Simulation summary

Q: What does r2SCAN+rVV10 give for Cs2UO2(NO3)4 in No. 14?
A: The volume is 15.0 Å3/atom.

Task: estimate the r²SCAN result for La3RhAu in No. 63.
Answer: La–Rh nearest-neighbor distance 2.86 angstrom and La–Au nearest-neighbor distance 3.10 angstrom

Task: estimate the r2SCAN+rVV10 result for R3m Sb2TeSe2(0001) on I4/mmm SrO2(001).
Answer: W_sep 0.35 J/m² and minimum distance across the interface d_min 3.31 angstrom

Task: estimate the HSE06 result for IrOsSbTeS2 in No. 29.
Answer: computed smallest direct band-gap energy Eg,dir 1.21 eV and computed band gap with SOC 0.99 eV

Task: estimate the LDA result for CdMg2S2O in No. 8.
Answer: electron band mass 0.18 m_0

Task: estimate the revPBE result for Fe2Ge3 in No. 116.
Answer: formation energy from the elements -0.07 eV per atom

Task: estimate the r²SCAN result for Sc2Se2S in No. 12.
Answer: computed band gap 1.20 eV

Task: estimate the GGA-PBEsol result for SrPdO3 in C2/m (remark: without LO-TO splitting).
Answer: highest-frequency Γ mode without LO–TO splitting 612 cm-1

Task: estimate the r²SCAN result for Y2MgGa9 in No. 123.
Answer: imaginary dielectric function ε2 (interband only) at 3 eV 13 and imaginary dielectric function ε2 (interband only) at 5 eV 5.3

Q: What does r²SCAN give for LaRh2Al3 in Cmcm?
A: The density of states at the Fermi energy is 0.45 per eV per atom.

Task: estimate the r2SCAN+rVV10 result for NdCuTe2 in P21/c (remark: 4f moments left out).
Answer: magnetic moment per atom 0.00 Bohr magnetons per atom

Q: What does r2SCAN+U give for Ba4Co3NbO12 in P1?
A: The K/μ is 1.93, the longitudinal sound velocity vL is 5.86 km/s, the transverse wave speed cT is 3.24 km/s, the average acoustic velocity is 3.61 km/s, the ΘD is 459 K and the amorphous limit of the lattice thermal conductivity is 1.2 W/mK.

Q: What does HSE06 give for La3SbS6 in No. 36?
A: The optical dielectric constant is 6.58, the refractive index n is 2.57, the birefringence is 0.279, the R (below Eg) is 0.193 and the electronic polarizability is 42.1 Å³ per formula unit.

Task: estimate the r²SCAN result for BaRuZnH6 in No. 149.
Answer: E_hull 50 meV per atom, atomisation energy per atom 2.97 eV per atom and D_calc 4.90 g/cc

Q: What does GGA-PBEsol give for a neutral vacant yttrium site (Va_Y) in Y3PdZn3Si2 in No. 157 (27-atom cell)?
A: The N(E) within ~0.4 eV of EF is 0.457 states/eV per atom.

Q: What does r2SCAN with HSE06 band edges give for N vacancy in Mg2ZnN2 in I4/mmm (in equilibrium with the phases into which the crystal would decompose) (remark: further charges may be stable)?
A: The defect formation energy with EF halfway between the VBM and CBM is 0.54 eV.

Task: estimate the r2SCAN+rVV10 shifted to the HSE06 gap result for C5H11Cl2O3V in P-1.
Answer: direct absorption edge (α = 1 μm⁻¹) 3.54 eV, computed absorption onset relative to the band gap 0.00 eV, direct absorption edge (α = 10 μm⁻¹) 3.90 eV, coefficient of direct absorption for 589 nm light 0.00 per μm and η_max of an ideal 0.5 μm thick solar cell (direct transitions only) 1.0 %

Q: What does LDA give for BaIr2Ni in No. 160?
A: The volume is 21.1 Å3/atom.

Task: estimate the r2SCAN+U result for MnVO4 in C2/m.
Answer: me* along b 0.44 m_0 and me* along a 2.8 m_0

Q: What does r2SCAN+rVV10 give for LiHBrCl in No. 8?
A: The Vzz(Cl) is 26.7 ×10²¹ V/m², the Cl quadrupolar asymmetry parameter ηQ is 0.14, the abs(CQ) for Cl is 52.8 MHz and the highest NQR transition frequency for Cl is 26.5 MHz.

Q: What does r²SCAN give for the (001) LaB2C2 surface in No. 127 (terminated by half a layer of La over B2C2)?
A: The E_surf is 1.50 J/m².

Q: What does r2SCAN+rVV10 give for ordered InSe0.75S0.25 in No. 31?
A: The electron band mass is 0.50 m_0.

Q: What does BLYP give for IrSi2 in No. 225?
A: The volume is 16.5 Å3/atom.

Task: estimate the r²SCAN result for ScRhGe in No. 189.
Answer: (ρλ)_max (worst transport axis) 88.1 ×10⁻¹⁶ Ω m²

Q: What does r²SCAN give for Ag2Ir3O8 in No. 12?
A: The Ag 4d PDOS per atom integrated over occupied states is 9.7, the occupied Ag 4d band center relative to the Fermi level is -2.70 eV, the Ir 5d PDOS per atom integrated over occupied states is 6.6, the occupied Ir 5d band center relative to the Fermi level is -3.72 eV, the O 2p PDOS per atom integrated over occupied states is 4.8 and the occupied O 2p band center relative to the Fermi level is -4.73 eV.

Q: What does r2SCAN+rVV10 give for Y2NiSb4 in P-4m2?
A: The volume is 24.6 Å3/atom.

Task: estimate the r2SCAN+rVV10 result for bcc Ta(110)/rhombohedral RbDyS2(10-14), lattice match 2.
Answer: minimum distance across the interface d_min 2.56 angstrom and interface dipole potential step ΔV 2.73 eV

Task: estimate the r²SCAN result for the (010) YPdGe surface in No. 44 (terminated by half a layer of Y over Pd).
Answer: E_vac − EF 2.38 eV

Q: What does r2SCAN+rVV10 give for KSn3As3 in Pnma?
A: The formation energy from the elements is -0.32 eV per atom.

Q: What does r2SCAN+D3(BJ) give for Ca2GaSbO6 in No. 87?
A: The static dielectric constant κ is 21.1.

Q: What does r²SCAN give for Ti2ZnB2 in No. 65?
A: The lightness in the CIE L*a*b* color space is 74, the a* (CIELAB colour) is 1, the yellowness (b*) is 0.00 and the C* value in CIELAB color space is 1.

Q: What does r2SCAN+SOC give for the (10-10) NbMoSi surface in No. 189 (11.9 Å film)?
A: The E_vac − EF is 4.34 eV.